DFT results

compound, symmetry, case, functional, remark, result
ZrNb2Mn, P4/mmm, "+4.5% uniaxial strain along [110], other dimensions held", DFT-PBEsol, -, "near-Fermi-level density of states (DOS, window half-width ≈ 0.2 eV) 0.991 states/eV per atom; mean Fermi speed 3.535 10⁵ m/s; E_strained − E_unstrained 19.76 meV atom⁻¹; uniaxial stress σ (positive in tension) 8.513 GPa"
InBi3Te4, I4/mmm, "(100) surface, 12.8 Å film", r2SCAN+D4, doubtful, "near-Fermi-level density of states (DOS, window half-width ≈ 0.2 eV) 0.473 states/eV per atom"
La₂InNiB₂N₂, "P4̄m2, tetragonal", -, DFT (LDA), -, "near-Fermi-level density of states (DOS, window half-width ≈ 0.2 eV) 0.330 states/eV per atom"
TiCu2Al, Fm-3m, "+1.6% biaxial strain in the (001) plane, other dimensions held", DFT-PBEsol, -, "near-Fermi-level density of states (DOS, window half-width ≈ 0.2 eV) 0.437 states/eV per atom; mean Fermi speed 4.842 10⁵ m/s; E_strained − E_unstrained 6.332 meV atom⁻¹; ⟨σ_∥⟩ (tension positive) 4.658 GPa"
YbPtAs, P-62m, at 6 GPa, DFT-HSE06, -, "near-Fermi-level density of states (DOS, window half-width ≈ 0.2 eV) 0.276 states/eV per atom"
MoRu2, C2/m, +3% uniaxial strain along [100], WC, -, "near-Fermi-level density of states (DOS, window half-width ≈ 0.2 eV) 0.850 states/eV per atom"
HfIr₈, "I4/mmm, tetragonal", -, DFT-r2SCAN, -, "near-Fermi-level density of states (DOS, window half-width ≈ 0.2 eV) 1.075 states/eV per atom"
Cr₃Au, "Cmmm, orthorhombic", -, DFT (LDA), not the ground state; doubtful, "near-Fermi-level density of states (DOS, window half-width ≈ 0.2 eV) 0.986 states/eV per atom; mean Fermi speed 3.258 10⁵ m/s"
FeRhIr₄, "Amm2, orthorhombic", -, mBEEF, -, "near-Fermi-level density of states (DOS, window half-width ≈ 0.2 eV) 1.057 states/eV per atom; DOS spin polarization near E_F 13.27 %; max. atomic spin moment m_s 3.158 μB"
HfPbS₃Te, "P3m1, trigonal", -, vdW-DF2, -, "near-Fermi-level density of states (DOS, window half-width ≈ 0.2 eV) 0.513 states/eV per atom"
Pt₃Ag₅, "Cmmm, orthorhombic", "+6.75% shear, axes [100] and [010]", DFT-r2SCAN, -, "near-Fermi-level density of states (DOS, window half-width ≈ 0.2 eV) 0.423 states/eV per atom; E_strained − E_unstrained 13.22 meV atom⁻¹; τ 3.887 GPa"
Ta₃Ru, "P4/mmm, tetragonal", -0.75% (001) biaxial strain, optPBE-vdW, -, "near-Fermi-level density of states (DOS, window half-width ≈ 0.2 eV) 0.467 states/eV per atom; mean Fermi speed 5.302 10⁵ m/s; E_strained − E_unstrained 2.292 meV atom⁻¹; ⟨σ_∥⟩ (tension positive) -2.861 GPa"